DFT results

At the SevenNet-0 (machine-learned potential) level, gold antimonide (AuSb) in No. 166 shows a unit-cell volume (hexagonal axes, 12 atoms) of 288.9 Å³. At the PBEsol level, indium gallium antimonide (InGa₂Sb₃) in No. 36 shows a unit-cell volume (24 atoms) of 730.8 Å³. At the r²SCAN level, the Ba-Fe-Cd compound Ba₂FeCd in No. 160 shows a unit-cell volume (hexagonal axes, Z = 3) of 504.0 Å³. According to r2SCAN+rVV10, barium uranium zirconium sulfide (Ba₃UZrS₆) in No. 167 has a unit-cell volume (hexagonal axes) of 1763 Å³, a number of formula units Z of 6 and a volume per atom of 26.71 Å³. According to LDA, In₂AlGaNAs₃ in No. 8 has a unit-cell volume (Z = 2) of 337.7 Å³. According to r²SCAN, titanium phosphide (Ti₃P) in No. 82 has a unit-cell volume (32 atoms) of 491.2 Å³. At the Stillinger-Weber (force field) level, Hg₆S₅Se in No. 157 shows a unit-cell volume (12 atoms) of 307.2 Å³. According to PBE, Sb in No. 194 has a unit-cell volume (2 atoms) of 60.34 Å³. At the r²SCAN level, the Fe-Ni compound Fe₃Ni₂ in No. 139 shows a unit-cell volume of 113.2 Å³ and a number of atoms in the cell of 10. According to r2SCAN+rVV10, radium thorium bromide (RaThBr₆) in No. 163 has a unit-cell volume (Z = 2) of 648.8 Å³. According to PBEsol, C15 UIr₂ has a unit-cell volume of 410.3 Å³, a number of atoms in the cell of 24 and a volume per atom of 17.10 Å³. At the EAM (force field) level, the Co-Pd-Ni compound Co₄PdNi in No. 187 shows a unit-cell volume of 71.09 Å³, a number of atoms in the cell of 6 and a volume per atom of 11.85 Å³. At the r2SCAN+U level, neodymium copper oxide (NdCuO₃) in No. 62 shows a unit-cell volume (Z = 4) of 245.4 Å³. According to MACE-MPA-0 (machine-learned potential), BaSrLi2Bi2Te6 in Pm has a unit-cell volume (12 atoms) of 415.4 Å³. According to SevenNet-0 (machine-learned potential), tungsten nitride (W₂N) in No. 194 has a unit-cell volume (Z = 2) of 73.60 Å³. According to PET-OMAD-S (machine-learned potential), zirconium titanium nitride (ZrTi₇N₈) in No. 10 has a unit-cell volume of 153.7 Å³, a number of formula units Z of 1 and a volume per atom of 9.605 Å³. At the PBEsol+D3 level, ferroelectric NaNO₂ shows a unit-cell volume of 103.2 Å³ and a number of atoms in the cell of 8. At the PET-MAD-S 1.6 (machine-learned potential) level, CaMg2Pb in P4/mmm shows a unit-cell volume (4 atoms) of 111.1 Å³. At the PBEsol level, ZnScAlO4 in Imma shows a unit-cell volume of 296.6 Å³ and a number of formula units Z of 4. At the PBE level, PbB₂O₄ in No. 21 shows a unit-cell volume of 142.1 Å³, a number of atoms in the cell of 14 and a volume per atom of 10.15 Å³. At the LDA level, Ge3N2 in R-3m shows a unit-cell volume (hexagonal axes, Z = 3) of 184.6 Å³. At the PBEsol level, cesium lithium antimonide (Cs₂LiSb) in No. 63 shows a unit-cell volume (Z = 4) of 666.6 Å³ and a volume per atom of 41.66 Å³. According to r²SCAN, yttrium indium arsenide (Y₂InAs₂) in No. 129 has a unit-cell volume (Z = 2) of 246.1 Å³. At the AM05 level, Sc₆In₂CN in No. 225 shows a unit-cell volume (Z = 4) of 715.7 Å³.